Ba2CuF6 in Cmce was studied in r²SCAN, where its modulus of rigidity equals 22.6 GPa, its E-modulus equals 59.9 GPa, its Poisson ratio equals 0.33, its D_calc equals 5.51 g cm⁻³, its B equals 56.7 GPa and its universal anisotropy index A^U equals 0.60.
Within r²SCAN, chalcopyrite CuBSe2 in I-42d (remark: signs depend on the cell's orientation) is found to have a piezoelectric polarisation per unit strain, e14 of -0.04 C/m2 and a piezoelectric polarisation per unit strain, e36 of -0.24 C/m2.
Within r²SCAN, monoclinic ThHf5N6 in C2/m is found to have an enthalpy of formation of -1.78 eV per atom.
Within r2SCAN+rVV10, SrSnOSe in Pnma is found to have a ratio of bulk modulus to shear modulus of 2.12, a longitudinal acoustic velocity of 3.09 km s⁻¹, a speed of sound (transverse waves) of 1.66 km s⁻¹, an average speed of sound of 1.86 km s⁻¹, a Θ_D of 192 K and a minimum lattice contribution to the thermal conductivity of 0.43 W/(m·K).
Within r2SCAN+U, triclinic MgFeSn2O6 in P1 (T = 300 K) is found to have a 50% quantile of the κ_L-weighted phonon frequency distribution of 63 cm-1 and a 90% quantile of the κ_L-weighted phonon frequency distribution of 143 cm-1.
cubic Lu2Y2C3 in I2_13 (temperature: 600, bands: hse06, carriers: holes, doping: 19) was studied in r2SCAN's bands fitted to HSE06's (with spin-orbit coupling), where its SOC-included HSE06 gap of the input bands equals 1.20 eV.
In4Ga2P3As3 in P3m1 was studied in PET-OMAD-S (machine-learned potential), where its lowest optical phonon frequency at Γ (imaginary shown as negative) equals 30.04 cm-1, its directionally averaged lattice thermal conductivity κ_L at 300 K equals 13.09 W/(m·K), its lattice contribution to the thermal conductivity normal to the c axis at 300 K equals 14.34 W/(m·K), its lattice thermal conductivity parallel to c (300 K) equals 10.60 W/(m·K) and its average lattice thermal conductivity of the isotopically pure crystal at 300 K equals 13.17 W/(m·K).
tetragonal HfGa2Al in I-4m2 was studied in r²SCAN, where its interband ε_2 averaged over 800–2500 nm equals 13.